First-principles data

When InGa5P3As3 in Pm is calculated with GGA-PBEsol, the unit cell volume (Z = 1) is 265.8 Å³.
When rhombohedral Sc2C in R-3m is calculated with r²SCAN, the unit cell volume (hexagonal axes, 9 atoms) is 159.7 Å³ and the volume per atom is 17.74 Å³.
We ran PET-OMat-S (machine-learned potential) on monoclinic GeSi2O6 in C2 and found that its unit cell volume is 245.5 Å³ and its number of atoms in the cell is 18.
When hexagonal TaCo6Ge6 in P6/mmm is calculated with PET-OMat-S (machine-learned potential), the unit cell volume (13 atoms) is 169.3 Å³.
We ran PBE+D3(BJ) on Li3Au in Fm-3m and found that its unit cell volume is 230.0 Å³, its number of atoms in the cell is 16 and its volume per atom is 14.37 Å³.
When BaAl2B2O7 in R32 is calculated with PET-OMAD-S (machine-learned potential), the unit cell volume (hexagonal axes, 36 atoms) is 491.8 Å³.
When BiP in P63mc is calculated with GGA-PBE, the unit cell volume (4 atoms) is 130.5 Å³ and the volume per atom is 32.63 Å³.
When orthorhombic BaAu2Te2 in Pnma is calculated with r2SCAN+rVV10, the unit cell volume is 576.4 Å³ and the number of formula units Z is 4.
When La2TiPd9 in P4/mmm is calculated with r²SCAN, the unit cell volume (12 atoms) is 207.0 Å³.
We ran HSEsol on tetragonal RbCdAs in P4/nmm and found that its unit cell volume (Z = 2) is 171.4 Å³.
When orthorhombic GeSi7 in Amm2 is calculated with GFN1-xTB (tight binding), the unit cell volume is 356.2 Å³ and the number of formula units Z is 2.
When HfPd2In in P4/mmm is calculated with HSEsol, the unit cell volume (4 atoms) is 70.54 Å³.
We ran r²SCAN on Sc5As4S2 in C2/m and found that its unit cell volume (22 atoms) is 467.7 Å³.
We ran r²SCAN on monoclinic Cs2Na2IrO4 in C2/m and found that its unit cell volume (36 atoms) is 657.0 Å³.
When HfNbB3 in Cmcm is calculated with GGA-PBEsol, the unit cell volume (20 atoms) is 206.4 Å³ and the volume per atom is 10.32 Å³.
We ran r²SCAN on tetragonal NaBa4Al2B8O18Br3 in P4_2nm and found that its unit cell volume (72 atoms) is 1028 Å³ and its volume per atom is 14.28 Å³.
We ran r²SCAN on orthorhombic RhIr2Sn3 in Amm2 and found that its unit cell volume (Z = 2) is 236.9 Å³.
We ran MACE-MPA-0 (machine-learned potential) on orthorhombic Y2IrNi in Amm2 and found that its unit cell volume (Z = 2) is 170.6 Å³.
When tetragonal Au2Bi2O2SSe in P4mm is calculated with rVV10, the unit cell volume is 154.9 Å³ and the number of atoms in the cell is 8.
When tetragonal Sr2ZrTiO6 in I4/m is calculated with PET-OMat-S (machine-learned potential), the unit cell volume (20 atoms) is 264.0 Å³.
We ran PET-OMat-S (machine-learned potential) on BaAg2S2 in I41/amd and found that its unit cell volume (20 atoms) is 552.8 Å³.
We ran revPBE0 on InAl2P2Sb in Imm2 and found that its unit cell volume (12 atoms) is 300.3 Å³.
When orthorhombic Li3AlP2 in Cmce is calculated with r²SCAN, the unit cell volume is 782.9 Å³ and the number of atoms in the cell is 48.
We ran GGA-PBE on Ti2NbAl in Fm-3m and found that its unit cell volume is 269.9 Å³ and its number of atoms in the cell is 16.